crystal	symmetry	system	functional	remark	result	measured
Ba3Se2S	C2/c	at 300 K	r2SCAN+rVV10	-	κL along a 5.0 W/m·K; lattice thermal conductivity along the b axis 4.5 W/m·K; lattice part of the thermal conductivity along c 5.1 W/m·K	-
Rb2Pd3Se4	Fmmm	(001) surface	DFT-r2SCAN	-	surface ionization energy 3.71 eV	-
CuBiLaBaO5	P4mm	-	r2SCAN+U	-	energy above hull (E_hull) 83 meV atom⁻¹; ρ 7.16 g/cc; heat of formation with spin-orbit effects included -2.193 eV/atom	-
Pd2AgSi4	R-3m	-	DFT-r2SCAN	-	ρλ along the worst axis 29.3 ×10⁻¹⁶ Ω m²	-
ordered K0.625Na0.375Cl	R-3m	-	r2SCAN+rVV10	-	atomic volume 27.0 A^3/atom	-
SrAsF10B	Pnma	-	DFT-r2SCAN	-	ρ 3.40 g/cc	-
Te2Se	-	two-dimensional crystal	HSE06+D3	-	computed VBM–CBM gap 1.14 eV	-
Fe3Co4Ga	P4/mmm	(101) surface, ending in 2 Co over 2 Fe	DFT-r2SCAN	-	vacuum work function 3.99 eV	-
Cu2Ni7	P-31m	external pressure of 12 GPa	DFT-PBEsol	-	a-axis lattice constant 4.192 Å; c-axis lattice parameter 5.943 Å; ρ 9.876 g/cc; average nearest-neighbor distance 2.408 Å; minimum distance from Ni to its nearest neighbors 2.401 Å; longest Ni bond length in the first coordination shell 2.436 Å	-
Al2ZnGeN4	I-4	-	r2SCAN+D3(BJ)-ATM	-	ΔEf -1.00 eV/atom	-
Ti2U	Fd-3m	-	PBEsol+SOC	-	computed VBM–CBM gap 0.00 eV	-
bcc elemental sodium	-	-	DFT-r2SCAN	-	rigidity modulus 2.9 GPa; modulus of elasticity 7.7 GPa; Poisson coefficient 0.33; ρ 1.01 g/cc; B 7.7 GPa; Ranganathan–Ostoja-Starzewski anisotropy index 7.0	shear modulus 2.53 GPa, Young's modulus 6.8 GPa (bcc), Poisson's ratio 0.342 (bcc), density 0.971 g/cm³ (cubic, 298 K), bulk modulus 6.3 GPa (bcc)
PdRhBa2	R3m	uniaxially strained by +1.5% along [1-100]	DFT-r2SCAN	without LO-TO splitting	highest-frequency Γ mode without LO–TO splitting 205 1/cm	-
amorphous ZrO2	-	interstitial Pt	DFT-HSE06	this method failed its lab check; a learned potential made the glass	standard deviation of the (+3/+2) charge transition level above the VBM across sites 0.24 eV; standard deviation of the (+2/+1) charge transition level above the VBM across sites 0.58 eV; standard deviation of the (+1/0) charge transition level above the VBM across sites 0.37 eV; standard deviation of the (0/-1) charge transition level above the VBM across sites 0.23 eV	-
InF2	C2/m	-	DFT-r2SCAN	-	square root of the per-axis mean-square displacement (MSD) of In at 0 K 0.042 Å; square root of the per-axis mean-square displacement (MSD) of F at 0 K 0.066 Å	-
RbHIBr	Pm	-	r2SCAN with spin–orbit coupling	-	valence-band spin splitting Δv 0.00 meV; linear-in-k valence-band spin-splitting parameter 0.06 eV Å; conduction-band spin splitting 0.00 meV; spin-splitting parameter α of the conduction band 0.09 eV Å	-